tetragonal EuRh2Si2 (I4/mmm)
functional: r2SCAN meta-GGA
Rh–Si nearest-neighbor distance: 2.39 Å
Eu–Si nearest-neighbor distance: 3.18 Å

CrF5 (Pbcm)
functional: r²SCAN+U+rVV10
Cr–F nearest-neighbor distance: 1.69 Å

orthorhombic CrNiRh2 (Pmmm)
functional: r2SCAN meta-GGA
Ni–Rh nearest-neighbor distance: 2.60 Å
Cr–Rh nearest-neighbor distance: 2.61 Å

Na3HO (P21/m)
functional: r2SCAN meta-GGA
Na–H nearest-neighbor distance: 2.24 Å
Na–O nearest-neighbor distance: 2.32 Å

monoclinic CaSn2Br6 (C2/m)
functional: r²SCAN+rVV10
Ca–Br nearest-neighbor distance: 2.84 Å
Sn–Br nearest-neighbor distance: 2.85 Å

monoclinic CuInAl4Se8 (C2)
functional: r2SCAN meta-GGA
Al–Se nearest-neighbor distance: 2.36 Å
Cu–Se nearest-neighbor distance: 2.44 Å
In–Se nearest-neighbor distance: 2.60 Å

Ti3V3Au2 (Pmm2)
functional: r2SCAN meta-GGA
smallest titanium–titanium separation d_min: 2.49 Å
Ti–V nearest-neighbor distance: 2.49 Å
smallest vanadium–vanadium separation d_min: 2.49 Å
Ti–Au nearest-neighbor distance: 2.77 Å
V–Au nearest-neighbor distance: 2.77 Å

NdMgGa (P-62m)
functional: r2SCAN meta-GGA
Mg–Ga nearest-neighbor distance: 2.88 Å
Nd–Ga nearest-neighbor distance: 3.15 Å

tetragonal CaPt7Sb2P2 (I4/mmm)
functional: r2SCAN meta-GGA
Pt–P nearest-neighbor distance: 2.31 Å
Pt–Sb nearest-neighbor distance: 2.69 Å
Ca–Pt nearest-neighbor distance: 2.78 Å

orthorhombic lithium metatantalate (Pnma)
functional: r2SCAN meta-GGA
Ta–O nearest-neighbor distance: 1.91 Å
Li–O nearest-neighbor distance: 1.93 Å

monoclinic LaNpO5 (C2/c)
functional: r2SCAN meta-GGA
Np–O nearest-neighbor distance: 1.88 Å
La–O nearest-neighbor distance: 2.42 Å

orthorhombic La3ScS6 (Pnnm)
functional: r2SCAN meta-GGA
Sc–S nearest-neighbor distance: 2.48 Å
La–S nearest-neighbor distance: 2.84 Å

tetragonal SrMg2In2 (I4/mmm)
functional: r2SCAN meta-GGA
smallest indium–indium separation d_min: 2.83 Å
Mg–In nearest-neighbor distance: 2.94 Å
Sr–In nearest-neighbor distance: 3.61 Å

orthorhombic Sr4ZrTi3O12 (Pmmm)
functional: r2SCAN meta-GGA
Ti–O nearest-neighbor distance: 1.93 Å
Zr–O nearest-neighbor distance: 1.99 Å
Sr–O nearest-neighbor distance: 2.68 Å

orthorhombic Ni3Pt3Ga2 (Pmmm)
functional: r2SCAN meta-GGA
smallest nickel–nickel separation d_min: 2.59 Å
Pt–Ga nearest-neighbor distance: 2.59 Å
Ni–Pt nearest-neighbor distance: 2.60 Å

rhombohedral YMg2Au4Ga (R-3m)
functional: r2SCAN meta-GGA
Au–Ga nearest-neighbor distance: 2.73 Å
Mg–Au nearest-neighbor distance: 2.76 Å
Y–Au nearest-neighbor distance: 3.04 Å

monoclinic Sn6TeSe5 (C2/m)
functional: r²SCAN+rVV10
Sn–Se nearest-neighbor distance: 2.93 Å
Sn–Te nearest-neighbor distance: 3.10 Å

tetragonal CrCo2GaC (P4/mmm)
functional: r2SCAN meta-GGA
Co–C nearest-neighbor distance: 1.88 Å
Cr–C nearest-neighbor distance: 1.91 Å
Cr–Ga nearest-neighbor distance: 2.66 Å

orthorhombic Ca3Ga2Si (Pnma)
functional: r2SCAN meta-GGA
Ga–Si nearest-neighbor distance: 2.49 Å
Ca–Si nearest-neighbor distance: 3.00 Å
Ca–Ga nearest-neighbor distance: 3.10 Å

hexagonal Y5ScIn3 (P-62m)
functional: r2SCAN meta-GGA
smallest scandium–scandium separation d_min: 3.01 Å
Y–In nearest-neighbor distance: 3.07 Å
smallest yttrium–yttrium separation d_min: 3.21 Å

C13H10BrNO2 (P-1)
functional: r²SCAN+rVV10
H–O nearest-neighbor distance: 0.97 Å
C–H nearest-neighbor distance: 1.08 Å
C–N nearest-neighbor distance: 1.29 Å
C–O nearest-neighbor distance: 1.34 Å
smallest carbon–carbon separation d_min: 1.38 Å
C–Br nearest-neighbor distance: 1.90 Å

RbTl2WF6 (C2/m)
functional: r²SCAN+U
W–F nearest-neighbor distance: 2.07 Å
Tl–F nearest-neighbor distance: 2.68 Å
Rb–F nearest-neighbor distance: 2.74 Å

YNi2B6 (Immm)
functional: r2SCAN meta-GGA
smallest boron–boron separation d_min: 1.69 Å
Ni–B nearest-neighbor distance: 2.05 Å
Y–B nearest-neighbor distance: 2.68 Å

YSc12In3 (P4/mmm)
functional: r2SCAN meta-GGA
smallest scandium–scandium separation d_min: 3.17 Å
Sc–In nearest-neighbor distance: 3.20 Å
Y–Sc nearest-neighbor distance: 3.25 Å

B1 rubidium fluoride
functional: r2SCAN meta-GGA
Rb–F nearest-neighbor distance: 2.82 Å

orthorhombic BiZn2IrO8 (Cmmm)
functional: r2SCAN meta-GGA
Ir–O nearest-neighbor distance: 1.81 Å
Zn–O nearest-neighbor distance: 2.01 Å
Bi–O nearest-neighbor distance: 2.03 Å

La2MgZn4Si3 (P-4m2)
functional: r2SCAN meta-GGA
Zn–Si nearest-neighbor distance: 2.43 Å
Mg–Zn nearest-neighbor distance: 2.60 Å
La–Si nearest-neighbor distance: 3.22 Å

orthorhombic Cs2CdGe (Cmcm)
functional: r2SCAN meta-GGA
Cd–Ge nearest-neighbor distance: 2.60 Å
smallest cesium–cesium separation d_min: 3.93 Å

rhombohedral Rb2Mn3Br8 (R-3m)
functional: r²SCAN+U+rVV10
Mn–Br nearest-neighbor distance: 2.68 Å
Rb–Br nearest-neighbor distance: 3.34 Å

tetragonal CrMn2Pt9 (P4/mmm)
functional: r2SCAN meta-GGA
Cr–Pt nearest-neighbor distance: 2.74 Å
smallest platinum–platinum separation d_min: 2.74 Å
Mn–Pt nearest-neighbor distance: 2.76 Å

monoclinic Rb3NdTm2O6 (C2/m)
functional: r2SCAN meta-GGA
Tm–O nearest-neighbor distance: 2.28 Å
Nd–O nearest-neighbor distance: 2.40 Å
Rb–O nearest-neighbor distance: 2.85 Å

rhombohedral Y2Zn15Al2 (R-3m)
functional: r2SCAN meta-GGA
smallest zinc–zinc separation d_min: 2.52 Å
smallest aluminum–aluminum separation d_min: 2.59 Å
Y–Al nearest-neighbor distance: 3.07 Å